Calculated properties

Within DFT (r2SCAN), Sr2WO5 [C2/c] is found to have a B0 of 96 GPa.

Within r2SCAN+U, Sr₃Ti₂TaO₉ [P3̄m1, trigonal] is found to have a B0 of 182 GPa.

Within DFT (PBEsol), CsAuZnTe₂ [Cmme, orthorhombic] is found to have a B0 of 19 GPa.

Within DFT (r2SCAN), RbSrIrH₆ [F4̄3m, cubic] is found to have a B0 of 36 GPa.

Within DFT-LDA, GeSi4 [I41/amd] is found to have a B0 of 93 GPa.

Within MACE-MPA-0 (machine-learned potential), Lu2TeH4 [R-3m] is found to have a B0 of 79 GPa.

Ta4ZrTi3Si4 [C2/m] was studied in PET-OMat-S (machine-learned potential), where its B0 equals 160 GPa.

La2GaSi3 [Imm2] was studied in DFT (r2SCAN), where its B0 equals 80 GPa.

Pt₄Cu [I4/m, tetragonal] was studied in DFT (r2SCAN), where its B0 equals 250 GPa.

ZrTa₂GaC₂ [P6₃/mmc, hexagonal] was studied in DFT (r2SCAN), where its B0 equals 213 GPa.

Within DFT (r2SCAN), Mo₃FeB₃ [Cmcm, orthorhombic] is found to have a B0 of 300 GPa.

AcNiZn2 [Cmcm] was studied in DFT (r2SCAN), where its B0 equals 72 GPa.